According to GGA-PBEsol, Ta$_{4}$CN$_{3}$ (space group Cmm2, no. 35) has an E$_{f}$ of -1.10 eV atom⁻¹.

According to r2SCAN+U, Y2Mn2O7 (space group Fd-3m) has an E$_{f}$ of -2.91 eV atom⁻¹.

At the r²SCAN level, Na$_{4}$U$_{3}$NpN$_{8}$ (space group R$\bar{3}$m, no. 166) shows an E$_{f}$ of -1.24 eV atom⁻¹.

According to RPA@r2SCAN, Ni$_{2}$Pd$_{2}$Si (space group Cmmm, no. 65) (SL with (m, n) = (1, 1)) has an E$_{f}$ of -0.22 eV atom⁻¹.

According to LDA, LaBiO$_{4}$ (space group I4$_{1}$/a, no. 88) has an E$_{f}$ of -2.34 eV atom⁻¹.

According to r²SCAN, Zr$_{2}$V$_{3}$Si$_{4}$ (space group P2$_{1}$/c, no. 14) has an E$_{f}$ of -0.83 eV atom⁻¹.

According to r²SCAN, Sc$_{10}$Si$_{3}$Sb$_{3}$ (space group P$\bar{6}$2m, no. 189) has an E$_{f}$ of -0.87 eV atom⁻¹.

At the rVV10 level, a 2D slab of PbZnTe$_{2}$ (space group P3m1, no. 156) (1 monolayer) shows an E$_{f}$ of -0.14 eV atom⁻¹.

At the r²SCAN level, Tb$_{11}$Ni$_{4}$In$_{9}$ (space group Cmmm, no. 65) shows an E$_{f}$ of -0.63 eV atom⁻¹.

According to r2SCAN+rVV10, NF$_{3}$ (space group P2$_{1}$3, no. 198) has an E$_{f}$ of -0.57 eV atom⁻¹.

At the r2SCAN+rVV10 level, Zr$_{2}$PtPd (space group Cmmm, no. 65) shows an E$_{f}$ of -0.81 eV atom⁻¹.

At the rSCAN level, monoclinic BaBiO$_{3}$ (space group C2/m, no. 12) (remark: doubtful: it includes the strain energy of another functional's geometry) shows an E$_{f}$ of -2.05 eV atom⁻¹.

According to r2SCAN+rVV10, Ba$_{4}$SeSI$_{2}$ (space group P2/m, no. 10) has an E$_{f}$ of -2.03 eV atom⁻¹.

According to r2SCAN+U, RbFeF4 (space group Pbcm) has an E$_{f}$ of -2.84 eV atom⁻¹.

At the r2SCANh level, Rb$_{16}$Li$_{7}$CuAl$_{8}$H$_{48}$ (space group C2/m, no. 12) shows an E$_{f}$ of -0.35 eV atom⁻¹.

According to r²SCAN, Rh3GeBi2 (space group Cmc21) has an E$_{f}$ of -0.31 eV atom⁻¹.

According to r2SCAN+rVV10, Zr$_{2}$CBi$_{2}$ (space group R$\bar{3}$m, no. 166) has an E$_{f}$ of -0.68 eV atom⁻¹.

At the r²SCAN level, Ca3Ir4Ge13 (space group Pm-3n) shows an E$_{f}$ of -0.42 eV atom⁻¹.

At the r²SCAN level, PtAuIn$_{2}$ (space group P$\bar{3}$m1, no. 164) shows an E$_{f}$ of -0.47 eV atom⁻¹.

According to WC, Sr$_{2}$CaMg$_{6}$N$_{6}$ (space group P$\bar{3}$1m, no. 162) has an E$_{f}$ of -1.00 eV atom⁻¹.

At the r2SCAN+rVV10 level, Ta$_{2}$Pd$_{3}$Te$_{5}$ (space group Pnma, no. 62) shows an E$_{f}$ of -0.45 eV atom⁻¹.

At the r²SCAN level, Tl$_{2}$TcCl$_{2}$F$_{4}$ (space group C2/m, no. 12) shows an E$_{f}$ of -1.92 eV atom⁻¹.

At the GGA-PBEsol level, Cu$_{2}$CdGeSe$_{2}$Te$_{2}$ (space group C2, no. 5) shows an E$_{f}$ of -0.21 eV atom⁻¹.

At the r²SCAN level, RbNaTeBr$_{6}$ (space group P312, no. 149) shows an E$_{f}$ of -1.20 eV atom⁻¹.

According to optB88-vdW, In5AlSb6 (space group Pmm2) (remark: doubtful: it includes the strain energy of another functional's geometry) has an E$_{f}$ of -0.12 eV atom⁻¹.

According to r2SCAN+rVV10, Tl$_{2}$BeSnSe$_{4}$ (space group I$\bar{4}$, no. 82) has an E$_{f}$ of -0.54 eV atom⁻¹.

According to GGA-PBEsol, RbIn2 (space group Imma) has an E$_{f}$ of -0.13 eV atom⁻¹.

According to r²SCAN, CaLa$_{5}$Mg$_{4}$ (space group P4/mmm, no. 123) has an E$_{f}$ of -0.09 eV atom⁻¹.

At the r²SCAN level, Sr3Ca2Ag4 (space group C2/m) shows an E$_{f}$ of -0.21 eV atom⁻¹.

At the r2SCAN+U level, Rb$_{2}$VF$_{4}$ (space group I4/mmm, no. 139) shows an E$_{f}$ of -3.03 eV atom⁻¹.

At the TM level, vacancy-ordered double perovskite Cs$_{2}$TiBr$_{6}$ shows an E$_{f}$ of -1.79 eV atom⁻¹. Measurements on it find a formation enthalpy of -1553 kJ/mol.

According to r²SCAN, Zr2Ti4Cu3N3 (space group C2/c) has an E$_{f}$ of -1.07 eV atom⁻¹.